First-principles data

[r²SCAN+rVV10] Bi2S6Sr5Te2 (space group No. 164): DOS-weighted average of E − E_VBM over occupied Te 5p states = -1.93 eV, n(S 3p) per atom summed over filled states = 5.3, DOS-weighted average of E − E_VBM over occupied S 3p states = -2.18 eV
[HSE06] BiO12P3Pb3 (space group No. 9): E_form = -2.0 eV/atom
[r²SCAN] RhSnZr (space group No. 189): zirconium 4d density of states at the Fermi energy per eV per zirconium atom = 0.29, rhodium 4d density of states at the Fermi energy per eV per rhodium atom = 0.17, tin 5s density of states at the Fermi energy per eV per tin atom = 0.010, tin 5p density of states at the Fermi energy per eV per tin atom = 0.098
[r²SCAN+rVV10] Cd7MgTe16 (space group No. 2): lattice thermal conductivity κ_a at 300 K from r2SCAN BTE calculations = 0.76 W m-1 K-1, lattice thermal cond. κ_latt ∥ b (T = 300 K, r2SCAN, Boltzmann eq.) = 0.74 W m-1 K-1, κ_ph ∥ c (300 K, BTE, r2SCAN) = 0.75 W m-1 K-1, thermal-conductivity-weighted median phonon mean free path at 300 K from r2SCAN BTE calculations = 34.8 nm, average lattice thermal conductivity κ_L at 300 K without isotope scattering (Boltzmann transport equation, r2SCAN) = 0.75 W m-1 K-1, r2SCAN BTE 4ph share of heat-carrying phonon scattering at T = 300 K = 9.9 %
[r²SCAN+rVV10 with HSE06 band edges] monolayer TeO2 stacked on monolayer GaGeTe: conduction band step from GaGeTe to TeO2 = 0.753 eV
[LDA] Si4Y5(100) surface (space group No. 62): work function φ = 3.5 eV
[r²SCAN] MgSrZn (space group No. 14): DOS at the Fermi level = 0.64 per eV per atom
[r²SCAN] NiPt6Rh2 (space group No. 12): volume scaling exponent of the magnetic moment = 2.94, bulk modulus −V(∂P/∂V) = 247 GPa
[r²SCAN] Al9Co2(010) surface (space group No. 14), outermost layer Al, subsurface Al: specific surface energy = 1.6 J m⁻²
[r²SCAN+rVV10] PtTe (space group No. 194): E_form = -0.2 eV/atom
[r²SCAN] GaPt2 (space group No. 194): unscreened Drude plasma frequency ħω_p = 5.49 eV, unscreened plasma energy (minimum over polarisation directions) = 3.75 eV, lowest volume plasmon energy E_p = 19.13 eV, solar absorptivity of the opaque material = 39 %, T_vis of a 10 nm film = 22 %, width of the photon-energy range with hyperbolic dispersion = 0.00 eV
[r²SCAN] AgGeLu (space group No. 189): E_form = -0.6 eV/atom
[r²SCAN+U] AsCrMnO6 (space group No. 102), at T = 600 K: median mean free path (MFP) of heat-conducting phonons = 38 nm, median heat-carrier speed = 4.6 km s⁻¹, median lifetime of heat-carrying phonons = 7.2 ps
[r²SCAN] Al2S2Se (space group No. 71): lowest Γ-point phonon frequency excluding acoustic modes (imaginary reported as negative) = 68.99 cm⁻¹
[r²SCAN] Ca2Ni4Ge3P (space group P-4m2): average QTAIM charge of Ca = 1.40 e, average QTAIM charge of Ni = -0.32 e, average QTAIM charge of Ge = -0.28 e, average QTAIM charge of P = -0.66 e
[r²SCAN with HSE06 band edges] LiC2O2 (space group C2/m), Cl on O's site, site 4h at 0 0.26 0.5 (remark: further charges may be stable): N_unpaired (q = +1) = 0.00, N_unpaired (q = 0) = 1
[r²SCAN+rVV10] SrBr2 (strontium bromide) (space group No. 62): mean Sr on-site force constant = 72 N/m, mean Br on-site force constant = 48 N/m
[r²SCAN] SbSc5 (space group No. 189): average QTAIM charge of Sc = 0.46 e, average QTAIM charge of Sb = -2.28 e
[r²SCAN] Al2BaPt3 (space group No. 191): n(Ba 5p) per atom summed over filled states = 5.9, band center ε_5p − E_F of occupied Ba states = -13.46 eV, n(Pt 5d) per atom summed over filled states = 9.1, band center ε_5d − E_F of occupied Pt states = -3.75 eV, n(Al 3p) per atom summed over filled states = 2.3, band center ε_3p − E_F of occupied Al states = -3.97 eV
[r²SCAN+U shifted to the HSE06 gap] Fe2O14P4Sr (space group No. 2): long-wavelength index of refraction = 1.73, electronic contribution to the dielectric constant = 2.99, index of refraction at 589 nm = 1.76, Δn(λ → ∞) = 0.040, birefringence Δn at 589 nm = 0.050, Abbe number = 27
[HSE06] Ge3N4 (germanium nitride) (space group No. 220), (310) face, outermost layer 2 Ge, subsurface N, from the bulk band edges: surface EA = 3.3 eV
[HSE06] Cu4NiPt5 (space group No. 123): calculated band gap = 0.0 eV
[r²SCAN] CuNiSn4 (space group No. 123): L* = 87, a* value = 0.00, CIELAB b* = 5, C* (CIELAB color) = 5
[HSE06] O5PdSe2 (space group No. 15): calculated minimum vertical gap between the valence and conduction bands = 2.86 eV, calculated band gap in the presence of spin-orbit coupling = 2.84 eV